Calculated properties

With r2SCAN+rVV10, we obtain for glassy Ga0.3Ge0.14As0.06Te0.5 (remark: a learned potential made the glass) a mean Born charge (As) of -0.87 e, a mean Born charge (Ga) of 2.31 e, a mean Born charge (Ge) of 1.65 e and a mean Born charge (Te) of -1.75 e. With r2SCAN+rVV10, we obtain for glassy hafnium silicon zirconium oxynitride (Si/(Hf+Si+Zr) = 0.15, Zr/(Hf+Si+Zr) = 0.08, N/(N+O) = 0.42) (remark: a learned potential made the glass) a mean Born charge (Hf) of 4.84 e, a mean Born charge (N) of -3.12 e, a mean Born charge (O) of -2.58 e, a mean Born charge (Si) of 3.53 e and a mean Born charge (Zr) of 4.92 e. With r2SCAN+rVV10, we obtain for amorphous Nb62Bi38 oxide (remark: a learned potential made the glass) a mean Born charge (Bi) of 4.61 e, a mean Born charge (Nb) of 6.04 e and a mean Born charge (O) of -2.59 e. With r2SCAN+rVV10, we obtain for glassy Si0.77Al0.13La0.1O1.89 (remark: a learned potential made the glass; the cells have voids) a mean Born charge (Al) of 2.71 e, a mean Born charge (La) of 3.74 e, a mean Born charge (O) of -1.70 e and a mean Born charge (Si) of 3.22 e.